compound & space group & measured & theory & result \\
\hline
monoclinic La2 Na2 Se5 Sn1 & C2/m & - & r2SCAN+rVV10 & ρ$_{calc}$ 4.99 g/cc; E$_{hull}$ (compound itself excluded from the hull) 17 meV/atom; E$_{coh}$ 4.46 eV/atom \\
orthorhombic As3 P1 Si2 Zn2 & Fmm2 & - & r2SCAN+D4 & ρ$_{calc}$ 4.48 g/cc; E$_{hull}$ (compound itself excluded from the hull) 49 meV/atom \\
hexagonal I1 K3 Mn1 O3 & P6$_3$/m & - & r2SCAN & ρ$_{calc}$ 3.02 g/cc; E$_{coh}$ 3.83 eV/atom \\
orthorhombic As1 Ba1 Cd1 & Cmc2$_1$ & - & r2SCAN & ρ$_{calc}$ 5.99 g/cc; E$_{coh}$ 2.94 eV/atom \\
rhombohedral Lu3 N4 Y1 & R$\bar{3}$m & - & r2SCAN & ρ$_{calc}$ 10.20 g/cc; E$_{hull}$ (compound itself excluded from the hull) 6 meV/atom; E$_{coh}$ 6.57 eV/atom \\
cubic Au1 Rb1 & Pm$\bar{3}$m & density = 6.78 g/cm³ (CsCl type) & r2SCAN & ρ$_{calc}$ 6.82 g/cc; E$_{hull}$ (compound itself excluded from the hull) 24 meV/atom; E$_{coh}$ 2.39 eV/atom \\
orthorhombic Ba1 C1 Ni1 & Pnma & - & r2SCAN & ρ$_{calc}$ 5.23 g/cc; E$_{coh}$ 4.63 eV/atom; total DOS at the Fermi energy 0.132 per eV per atom \\
cubic Co1 Hf1 P1 & F$\bar{4}$3m & - & r2SCAN & ρ$_{calc}$ 9.95 g/cc; E$_{coh}$ 5.76 eV/atom \\
CaTeO4 & P2/c & - & r2SCAN & ρ$_{calc}$ 4.88 g/cc; E$_{coh}$ 4.55 eV/atom \\
cubic perovskite YRh$_3$B & - & - & r2SCAN+rVV10 & ρ$_{calc}$ 9.40 g/cc; E$_{hull}$ (compound itself excluded from the hull) -50 meV/atom; E$_{coh}$ 6.44 eV/atom; total DOS at the Fermi energy 0.61 per eV per atom \\
tetragonal Cd1 Cu1 K1 S2 & I$\bar{4}$m2 & - & r2SCAN & ρ$_{calc}$ 4.16 g/cc; E$_{hull}$ (compound itself excluded from the hull) 76 meV/atom; E$_{coh}$ 3.13 eV/atom \\
cubic Au1 Na1 & Fd$\bar{3}$m & - & r2SCAN & ρ$_{calc}$ 9.27 g/cc; E$_{coh}$ 2.56 eV/atom; total DOS at the Fermi energy 0.29 per eV per atom \\
cubic Ru7 Sc4 Si6 & Im$\bar{3}$m & - & r2SCAN & ρ$_{calc}$ 6.87 g/cc; E$_{coh}$ 5.97 eV/atom; total DOS at the Fermi energy 0.60 per eV per atom \\
cubic Os1 Ti3 & Pm$\bar{3}$n & - & r2SCAN & ρ$_{calc}$ 8.87 g/cc; E$_{hull}$ (compound itself excluded from the hull) 123 meV/atom; E$_{coh}$ 5.86 eV/atom; total DOS at the Fermi energy 1.12 per eV per atom \\
cubic B1 Ga1 Mg1 Pd6 & F$\bar{4}$3m & - & r2SCAN & ρ$_{calc}$ 9.60 g/cc; E$_{coh}$ 4.47 eV/atom; total DOS at the Fermi energy 0.115 per eV per atom \\
tetragonal Ag1 Bi1 Cr4 O14 & I4 & - & r2SCAN & ρ$_{calc}$ 4.24 g/cc; E$_{coh}$ 4.54 eV/atom \\
rhombohedral Cl3 Cs1 Cu1 & R$\bar{3}$ & - & r2SCAN+rVV10 & ρ$_{calc}$ 2.20 g/cc; E$_{hull}$ (compound itself excluded from the hull) 124 meV/atom; E$_{coh}$ 3.12 eV/atom \\
cubic Al1 Nb6 Sn1 & Pm$\bar{3}$ & - & r2SCAN & ρ$_{calc}$ 8.10 g/cc; E$_{hull}$ (compound itself excluded from the hull) 23 meV/atom; E$_{coh}$ 5.90 eV/atom; total DOS at the Fermi energy 1.30 per eV per atom \\
tetragonal Fe1 Ni1 Pt2 & P4/mmm & density = 15.39 g/cm³ (ferronickelplatinum, calculated from X-ray cell) & r2SCAN+rVV10 & ρ$_{calc}$ 15.66 g/cc; E$_{hull}$ (compound itself excluded from the hull) -24 meV/atom; E$_{coh}$ 5.82 eV/atom; total DOS at the Fermi energy 0.54 per eV per atom \\
rhombohedral Bi6 O12 W1 & R$\bar{3}$ & - & r2SCAN & ρ$_{calc}$ 9.19 g/cc; E$_{hull}$ (compound itself excluded from the hull) 12 meV/atom; E$_{coh}$ 4.47 eV/atom \\
tetragonal As3 Rh3 Ti2 V1 & I$\bar{4}$m2 & - & r2SCAN & ρ$_{calc}$ 7.57 g/cc; E$_{coh}$ 5.17 eV/atom; total DOS at the Fermi energy 0.208 per eV per atom \\
As2O3 & Pc & As2O3 (phase not stated): density = 3870 kg/m³ & r2SCAN+D4 & ρ$_{calc}$ 3.75 g/cc \\
tetragonal Ca2 Li2 Mg1 Tl5 & P4/mbm & - & r2SCAN & ρ$_{calc}$ 7.74 g/cc; E$_{hull}$ (compound itself excluded from the hull) 53 meV/atom; E$_{coh}$ 2.23 eV/atom; total DOS at the Fermi energy 0.39 per eV per atom \\
orthorhombic Mg1 O4 Te1 & Pnc2 & - & r2SCAN+rVV10 & ρ$_{calc}$ 5.50 g/cc; E$_{hull}$ (compound itself excluded from the hull) 21 meV/atom; E$_{coh}$ 4.44 eV/atom \\